DFT results

Calculations on Zn7Ag5Y in Imm2, #44 with r2SCAN yield a plasma frequency of 4.46 eV, a rms Fermi velocity of 5.72 ×10⁵ m/s, a resistivity times mean free path of 15.4 ×10⁻¹⁶ Ω m², a lowest plasma frequency of 4.23 eV, a highest plasma frequency of 4.85 eV and a resistivity times mean free path along best axis of 13.7 ×10⁻¹⁶ Ω m². With r2SCAN, we obtain for ZrHf2ScP4 in P2/m, #10 a plasma frequency of 5.45 eV, a rms Fermi velocity of 7.43 ×10⁵ m/s, a resistivity times mean free path of 13.0 ×10⁻¹⁶ Ω m², a lowest plasma frequency of 5.29 eV, a highest plasma frequency of 5.56 eV and a resistivity times mean free path along best axis of 12.6 ×10⁻¹⁶ Ω m². With r2SCAN, we obtain for MgGa2Sn in P4/mmm a plasma frequency of 9.66 eV, a rms Fermi velocity of 13.5 ×10⁵ m/s, a resistivity times mean free path of 7.38 ×10⁻¹⁶ Ω m², a lowest plasma frequency of 9.55 eV, a highest plasma frequency of 9.89 eV and a resistivity times mean free path along best axis of 7.25 ×10⁻¹⁶ Ω m². With r2SCAN, we obtain for RhIrPt in P4/nmm a plasma frequency of 7.87 eV, a rms Fermi velocity of 5.42 ×10⁵ m/s, a resistivity times mean free path of 4.64 ×10⁻¹⁶ Ω m², a lowest plasma frequency of 6.95 eV, a highest plasma frequency of 8.29 eV and a resistivity times mean free path along best axis of 4.16 ×10⁻¹⁶ Ω m². Calculations on AuTi4SbN2 in P-6m2, #187 with r2SCAN yield a plasma frequency of 3.81 eV, a rms Fermi velocity of 2.78 ×10⁵ m/s, a resistivity times mean free path of 10.8 ×10⁻¹⁶ Ω m², a lowest plasma frequency of 2.16 eV, a highest plasma frequency of 4.41 eV and a resistivity times mean free path along best axis of 8.32 ×10⁻¹⁶ Ω m². Calculations on RhZrAs in Pnma, #62 with r2SCAN yield a plasma frequency of 0.85 eV, a rms Fermi velocity of 2.75 ×10⁵ m/s, a resistivity times mean free path of 205 ×10⁻¹⁶ Ω m², a lowest plasma frequency of 0.84 eV, a highest plasma frequency of 0.88 eV and a resistivity times mean free path along best axis of 195 ×10⁻¹⁶ Ω m². With r2SCAN, we obtain for InMg3La4 in R-3m, #166 a plasma frequency of 2.43 eV, a rms Fermi velocity of 2.46 ×10⁵ m/s, a resistivity times mean free path of 22.3 ×10⁻¹⁶ Ω m², a lowest plasma frequency of 2.14 eV, a highest plasma frequency of 2.57 eV and a resistivity times mean free path along best axis of 19.8 ×10⁻¹⁶ Ω m². Calculations on Sr4CmTi5O15 in C2/m with r²SCAN+U yield a plasma frequency of 1.82 eV, a rms Fermi velocity of 3.21 ×10⁵ m/s, a resistivity times mean free path of 50.4 ×10⁻¹⁶ Ω m², a lowest plasma frequency of 1.76 eV, a highest plasma frequency of 1.90 eV and a resistivity times mean free path along best axis of 46.9 ×10⁻¹⁶ Ω m². With r2SCAN, we obtain for Au6TiMg in C2/m, #12 a plasma frequency of 3.03 eV, a rms Fermi velocity of 3.81 ×10⁵ m/s, a resistivity times mean free path of 22.9 ×10⁻¹⁶ Ω m², a lowest plasma frequency of 2.49 eV, a highest plasma frequency of 3.28 eV and a resistivity times mean free path along best axis of 19.4 ×10⁻¹⁶ Ω m². With r2SCAN, we obtain for Hf8C2O in C2/m, #12 a plasma frequency of 2.21 eV, a rms Fermi velocity of 2.96 ×10⁵ m/s, a resistivity times mean free path of 33.5 ×10⁻¹⁶ Ω m², a lowest plasma frequency of 1.83 eV, a highest plasma frequency of 2.68 eV and a resistivity times mean free path along best axis of 27.3 ×10⁻¹⁶ Ω m². Calculations on ZrVFe4 in F-43m with r2SCAN yield a plasma frequency of 3.51 eV, a rms Fermi velocity of 2.48 ×10⁵ m/s, a resistivity times mean free path of 11.7 ×10⁻¹⁶ Ω m² and a spin polarisation of current of 48 %. Calculations on Pt2RhSr6 in P-31m, #162 with r2SCAN yield a plasma frequency of 2.42 eV, a rms Fermi velocity of 4.31 ×10⁵ m/s, a resistivity times mean free path of 37.6 ×10⁻¹⁶ Ω m², a lowest plasma frequency of 2.37 eV, a highest plasma frequency of 2.44 eV and a resistivity times mean free path along best axis of 36.7 ×10⁻¹⁶ Ω m². With r2SCAN, we obtain for Sr3Au4 in Immm a plasma frequency of 3.98 eV, a rms Fermi velocity of 6.24 ×10⁵ m/s, a resistivity times mean free path of 21.9 ×10⁻¹⁶ Ω m², a lowest plasma frequency of 3.68 eV, a highest plasma frequency of 4.47 eV and a resistivity times mean free path along best axis of 17.5 ×10⁻¹⁶ Ω m². Calculations on Sr3Ir2Zn3 in Cmcm with r2SCAN yield a plasma frequency of 2.73 eV, a rms Fermi velocity of 4.73 ×10⁵ m/s, a resistivity times mean free path of 34.3 ×10⁻¹⁶ Ω m², a lowest plasma frequency of 2.07 eV, a highest plasma frequency of 3.27 eV and a resistivity times mean free path along best axis of 28.3 ×10⁻¹⁶ Ω m². With r2SCAN, we obtain for La2Co3Sn in R-3m a plasma frequency of 2.79 eV, a rms Fermi velocity of 2.86 ×10⁵ m/s, a resistivity times mean free path of 19.8 ×10⁻¹⁶ Ω m², a lowest plasma frequency of 2.53 eV, a highest plasma frequency of 3.26 eV and a resistivity times mean free path along best axis of 15.1 ×10⁻¹⁶ Ω m². With r2SCAN, we obtain for Fe2RhAl3 in P4/mmm a plasma frequency of 3.19 eV, a rms Fermi velocity of 3.56 ×10⁵ m/s, a resistivity times mean free path of 18.1 ×10⁻¹⁶ Ω m², a lowest plasma frequency of 2.34 eV, a highest plasma frequency of 3.54 eV and a resistivity times mean free path along best axis of 14.9 ×10⁻¹⁶ Ω m². With r2SCAN, we obtain for In5Co2Y4 in P2/m, #10 a plasma frequency of 3.44 eV, a rms Fermi velocity of 4.51 ×10⁵ m/s, a resistivity times mean free path of 21.2 ×10⁻¹⁶ Ω m², a lowest plasma frequency of 2.59 eV, a highest plasma frequency of 4.65 eV and a resistivity times mean free path along best axis of 12.2 ×10⁻¹⁶ Ω m². With r2SCAN, we obtain for rhombohedral Fe7Th2 a plasma frequency of 2.71 eV, a rms Fermi velocity of 2.43 ×10⁵ m/s, a resistivity times mean free path of 18.3 ×10⁻¹⁶ Ω m², a lowest plasma frequency of 2.44 eV, a highest plasma frequency of 2.84 eV and a resistivity times mean free path along best axis of 16.0 ×10⁻¹⁶ Ω m². With r2SCAN, we obtain for Al4PdSr2Si3 in P-4m2, #115 a plasma frequency of 3.68 eV, a rms Fermi velocity of 6.82 ×10⁵ m/s, a resistivity times mean free path of 27.5 ×10⁻¹⁶ Ω m², a lowest plasma frequency of 1.12 eV, a highest plasma frequency of 4.43 eV and a resistivity times mean free path along best axis of 19.3 ×10⁻¹⁶ Ω m². Calculations on Ba8AgAu2N in Cmmm with r2SCAN yield a plasma frequency of 1.66 eV, a rms Fermi velocity of 2.30 ×10⁵ m/s, a resistivity times mean free path of 45.4 ×10⁻¹⁶ Ω m², a lowest plasma frequency of 1.54 eV, a highest plasma frequency of 1.83 eV and a resistivity times mean free path along best axis of 37.3 ×10⁻¹⁶ Ω m². With r2SCAN, we obtain for Ru2EuP2 in I4/mmm, #139 a plasma frequency of 3.64 eV, a rms Fermi velocity of 4.59 ×10⁵ m/s, a resistivity times mean free path of 18.3 ×10⁻¹⁶ Ω m², a lowest plasma frequency of 3.56 eV, a highest plasma frequency of 3.81 eV and a resistivity times mean free path along best axis of 16.8 ×10⁻¹⁶ Ω m². Calculations on In4Au3Ca2Si2 in Cmmm, #65 with r2SCAN yield a plasma frequency of 5.38 eV, a rms Fermi velocity of 8.51 ×10⁵ m/s, a resistivity times mean free path of 15.0 ×10⁻¹⁶ Ω m², a lowest plasma frequency of 4.10 eV, a highest plasma frequency of 6.23 eV and a resistivity times mean free path along best axis of 11.4 ×10⁻¹⁶ Ω m². With r2SCAN, we obtain for Ti5C4N in R-3m, #166 a plasma frequency of 4.22 eV, a rms Fermi velocity of 5.74 ×10⁵ m/s, a resistivity times mean free path of 17.0 ×10⁻¹⁶ Ω m², a lowest plasma frequency of 3.60 eV, a highest plasma frequency of 4.49 eV and a resistivity times mean free path along best axis of 15.4 ×10⁻¹⁶ Ω m². With r²SCAN+rVV10, we obtain for IrY6Te2 in P-62m, #189 a plasma frequency of 1.80 eV, a rms Fermi velocity of 2.12 ×10⁵ m/s, a resistivity times mean free path of 35.6 ×10⁻¹⁶ Ω m², a lowest plasma frequency of 1.38 eV, a highest plasma frequency of 2.44 eV and a resistivity times mean free path along best axis of 20.5 ×10⁻¹⁶ Ω m².